Formula & Space group & Functional & Remark & Result & expt. \\
\hline
CuCoCr2Te6 & Imma & r²SCAN+rVV10 & the magnetic order is undecided & largest atomic magnetic moment 3.04 μ_B; net magnetization 0.25 T; absolute spin polarisation at the Fermi level 11 %; energy of the lowest non-ferromagnetic order relative to the ferromagnetic state 1 meV per magnetic atom & - \\
Er3Fe5O12 & Ia-3d & r2SCAN & 4f moments left out & largest atomic magnetic moment 3.83 μ_B; net magnetization 0.25 T; energy of the lowest non-ferromagnetic order relative to the ferromagnetic state -280 meV per magnetic atom & saturation magnetisation = 0.124 T (garnet, 295 K) \\